{"formula": "C54 titanium digermanide", "case": "-0.5% biaxial strain in the (001) plane", "xc": "r2SCAN+SOC", "computed E_g [eV]": 0.00, "experiment": "unstrained TiGe2 (Fddd): band gap 0 eV (metallic, no gap)"}
{"formula": "Au1 Ca2 P1", "sg": "Fm-3m", "xc": "HSE06", "computed E_g [eV]": 0.62}
{"formula": "B1 C1 K1", "sg": "P-6m2", "xc": "HSE06", "computed E_g [eV]": 0.68}
{"formula": "Rh1 Sb3 Se8", "sg": "R-3m", "xc": "HSE06+D3(BJ)", "computed E_g [eV]": 0.00}
{"formula": "N2 Pb1 Ti4 Zn1", "sg": "P-6m2", "case": "+0.8% biaxial strain in the (0001) plane", "xc": "HSE06", "computed E_g [eV]": 0.00}
{"formula": "Cr1 Mg1 O5 P1", "sg": "C2/c", "xc": "HSE06", "computed E_g [eV]": 4.01}
{"formula": "Fe2RuI8", "sg": "C2/m", "xc": "r2SCAN+U+rVV10", "computed E_g [eV]": 0.30}
{"formula": "Co1 Ir1 Sn2 Ta2", "sg": "Pm", "xc": "HSE06", "computed E_g [eV]": 1.45}